DFT results

compound; space group; case; method; computed Kane energy E_P of the lowest direct interband transition [eV]
Cs4 Se1 Te3 Zr1; Pnma; gap: HSE06, wavelength: 589, thickness: 500; r²SCAN+rVV10; 0.38